First-principles data

Within r²SCAN, monoclinic NiCu<sub>4</sub>Al<sub>5</sub> (C2/m) is found to have a cell volume V (Z = 2) of 268.6 Å³ and a volume per atom of 13.43 Å³.
Within PET-MAD-S 1.6 (machine-learned potential), hexagonal TaMo<sub>2</sub>CN<sub>2</sub> (P-6m2) is found to have a cell volume V (Z = 1) of 62.83 Å³ and a volume per atom of 10.47 Å³.
orthorhombic YNiGe<sub>2</sub> (Cmcm) was studied in r²SCAN, where its cell volume V (Z = 4) equals 281.8 Å³.
SrPd2As2 (I4/mmm) was studied in r²SCAN, where its cell volume V equals 198.8 Å³ and its number of formula units Z equals 2.
orthorhombic Ga<sub>3</sub>B<sub>2</sub>P<sub>5</sub> (Imm2) was studied in AM05, where its cell volume V (20 atoms) equals 325.4 Å³.
orthorhombic Zr<sub>2</sub>GeN<sub>4</sub> (P2<sub>1</sub>2<sub>1</sub>2<sub>1</sub>) was studied in r²SCAN, where its cell volume V (28 atoms) equals 358.4 Å³ and its volume per atom equals 12.80 Å³.
Within PBEsol, trigonal Sn<sub>3</sub>Mg<sub>3</sub>S<sub>5</sub>Te (P3m1) is found to have a cell volume V of 332.1 Å³ and a number of atoms in the cell of 12.
Within r²SCAN, Ti6PtAl2 (P-62m) is found to have a cell volume V of 151.1 Å³ and a number of atoms in the cell of 9.